When Ni3Fe (space group I4/mmm, No. 139) is calculated with EAM (force field), the unit-cell volume (Z = 2) is 83.97 Å³. We ran PET-OMat-S (machine-learned potential) on Nb8CuNi3Ga12 (space group R-3m, No. 166) and found that its unit-cell volume (hexagonal axes) is 1080 Å³ and its number of atoms in the cell is 72. We ran r²SCAN on Mn2Pd2B (space group P4/mmm, No. 123) and found that its unit-cell volume is 68.10 Å³, its number of formula units Z is 1 and its volume per atom is 13.62 Å³. We ran r²SCAN on Mg3Cu4Al7 (space group C2/m, No. 12) and found that its unit-cell volume (28 atoms) is 450.0 Å³ and its volume per atom is 16.07 Å³. We ran SevenNet-l3i5+D3(BJ) (machine-learned potential) on Mo2Se3Te (space group P3m1, No. 156) and found that its unit-cell volume is 126.1 Å³ and its number of formula units Z is 1. When W4IrNi (space group R-3m, No. 166) is calculated with GGA-PBEsol, the unit-cell volume (hexagonal axes, Z = 3) is 300.1 Å³. When Be2Zn2TeS3 (space group Cm, No. 8) is calculated with HSE, the unit-cell volume is 305.6 Å³, the number of formula units Z is 2 and the volume per atom is 19.10 Å³. When Zn4CdSeTe4 (space group P4mm, No. 99) is calculated with GGA-PBE, the unit-cell volume is 313.2 Å³, the number of formula units Z is 1 and the volume per atom is 31.32 Å³. When Pd5Al3 (space group Pbam) is calculated with MEAM (force field), the unit-cell volume is 216.7 Å³ and the number of atoms in the cell is 16. When Ni3GeS4 (space group Pmm2, No. 25) is calculated with SevenNet-l3i5 (machine-learned potential), the unit-cell volume (Z = 1) is 135.2 Å³. We ran r²SCAN on Sr2RuH6 (space group Fm-3m) and found that its unit-cell volume (Z = 4) is 437.4 Å³ and its volume per atom is 12.15 Å³. When RbAgSnBi2 (space group Pnma, No. 62) is calculated with r²SCAN, the unit-cell volume (20 atoms) is 680.2 Å³. When In2Se2S (space group P3m1, No. 156) is calculated with r²SCAN+rVV10, the unit-cell volume (40 atoms) is 1023 Å³. We ran r²SCAN on TaV5W4 (space group P4/mmm) and found that its unit-cell volume (Z = 1) is 146.6 Å³ and its volume per atom is 14.66 Å³. We ran GFN1-xTB (tight binding) on AlGa2As3 (space group I-4m2, No. 119) and found that its unit-cell volume (12 atoms) is 278.6 Å³. We ran r²SCAN+rVV10 on Te6ICl2 (space group Cm, No. 8) and found that its unit-cell volume is 1219 Å³ and its number of formula units Z is 4. When Mg2CoAl (space group P6_3/mmc, No. 194) is calculated with GGA-PBEsol, the unit-cell volume (Z = 2) is 131.2 Å³. When HfZrZnAg (space group P4mm, No. 99) is calculated with optB86b-vdW, the unit-cell volume (4 atoms) is 75.61 Å³. When ordered ZnSe0.5Te0.5 (space group R3m, No. 160) is calculated with GGA-PBE, the unit-cell volume (hexagonal axes) is 318.9 Å³ and the number of atoms in the cell is 12. We ran LDA on LiHgP (space group F-43m, No. 216) and found that its unit-cell volume (12 atoms) is 217.1 Å³ and its volume per atom is 18.09 Å³. We ran r²SCAN+rVV10 on InSbSe3 (space group P21/m) and found that its unit-cell volume (Z = 2) is 264.2 Å³. When SrAg2Au3 (space group Cmmm, No. 65) is calculated with GGA-PBE, the unit-cell volume (Z = 2) is 264.0 Å³. When UBi2O6 (space group P-3m1, No. 164) is calculated with r²SCAN, the unit-cell volume (9 atoms) is 125.0 Å³. When Y2AlGaO6 (space group R3) is calculated with GGA-PBEsol, the unit-cell volume (hexagonal axes) is 317.9 Å³ and the number of formula units Z is 3. When TaNi3 (space group Pmmn, No. 59) is calculated with GGA-PBE, the unit-cell volume is 99.00 Å³ and the number of formula units Z is 2. When SnCO4 (space group Cc, No. 9) is calculated with GGA-PBEsol, the unit-cell volume (Z = 4) is 286.1 Å³. When Na2YBiTe4 (space group P2/m) is calculated with vdW-DF-C09, the unit-cell volume is 252.8 Å³ and the number of formula units Z is 1. When Ta2C3 (space group R-3m, No. 166) is calculated with r²SCAN, the unit-cell volume (hexagonal axes, Z = 3) is 167.7 Å³. We ran GGA-PBEsol on AlBN2 (space group P3m1) and found that its unit-cell volume is 32.87 Å³ and its number of formula units Z is 1. We ran r²SCAN on Fe3Al3Sn2 (space group P-1, No. 2) and found that its unit-cell volume is 249.0 Å³ and its number of atoms in the cell is 16. When fluorite neptunia is calculated with r²SCAN, the unit-cell volume is 160.1 Å³ and the number of atoms in the cell is 12. We ran r²SCAN+rVV10 on RbGe2F5 (space group Ima2) and found that its unit-cell volume (Z = 4) is 613.8 Å³ and its volume per atom is 19.18 Å³.